First-principles data

HfTaW2Si2 (space group #42) by OFR2 => unit cell volume 371.0 Å³, number of atoms in the cell 24, volume per atom 15.46 Å³
In2CoNiSb2 (space group #160) by GGA-PBEsol => conventional cell volume (hexagonal axes) 347.5 Å³, number of formula units Z 3
Fe3Rh5 (space group Cmmm) by r²SCAN => cell volume V (16 atoms) 216.3 Å³
TaVO5 (space group #6) by DFT-LDA => conventional cell volume (7 atoms) 83.41 Å³